First-principles data

compound, space group, method, result
Ba3SmInS6, R-3c, r2SCAN+rVV10, modulus of rigidity (G) 30.8 GPa; modulus of elasticity in tension 77.8 GPa; Poisson's ratio σ 0.26; ρ 4.90 g/cm³; bulk modulus (K) 54.1 GPa; AU 0.19
Rb2SnI2Br4, I4/m, r2SCAN+rVV10, modulus of rigidity (G) 5.9 GPa; modulus of elasticity in tension 15.5 GPa; Poisson's ratio σ 0.32; ρ 4.41 g/cm³; bulk modulus (K) 14.6 GPa; AU 0.63
Ba2Pb3O8, C2/m, DFT (r2SCAN), modulus of rigidity (G) 28 GPa; modulus of elasticity in tension 75 GPa
Ba3Sn2O7, I4/mmm, DFT (r2SCAN), modulus of rigidity (G) 68.5 GPa; modulus of elasticity in tension 174 GPa; Poisson's ratio σ 0.27; ρ 6.81 g/cm³; bulk modulus (K) 125 GPa; AU 0.15
Ta5Al3C, P63/mcm, DFT (r2SCAN), modulus of rigidity (G) 132 GPa; modulus of elasticity in tension 323 GPa; Poisson's ratio σ 0.23; ρ 11.9 g/cm³; bulk modulus (K) 198 GPa; AU 0.01
cesium ditungstate (Cs2W2O7), P-1, r2SCAN+U+rVV10, modulus of rigidity (G) 30 GPa; modulus of elasticity in tension 77 GPa
Ba(PF6)F, P-1, DFT (r2SCAN), modulus of rigidity (G) 15.4 GPa; modulus of elasticity in tension 39.6 GPa; Poisson's ratio σ 0.29; ρ 4.14 g/cm³; bulk modulus (K) 29.9 GPa; AU 0.99
Mg4CuIn3, P4/mmm, DFT (r2SCAN), modulus of rigidity (G) 15 GPa; modulus of elasticity in tension 41 GPa
ordered Ta0.5Nb0.5C, R-3m, DFT (r2SCAN), modulus of rigidity (G) 224 GPa; modulus of elasticity in tension 546 GPa
FeBe4Ge, F-43m, DFT (r2SCAN), modulus of rigidity (G) 107 GPa; modulus of elasticity in tension 264 GPa
BaAlGeH, P3m1, DFT (r2SCAN), modulus of rigidity (G) 40.6 GPa; modulus of elasticity in tension 96.1 GPa; Poisson's ratio σ 0.18; ρ 4.59 g/cm³; bulk modulus (K) 48.9 GPa; AU 0.82
YVS3, Pnma, DFT (r2SCAN), modulus of rigidity (G) 42.6 GPa; modulus of elasticity in tension 110 GPa; Poisson's ratio σ 0.30; ρ 4.07 g/cm³; bulk modulus (K) 88.5 GPa; AU 0.37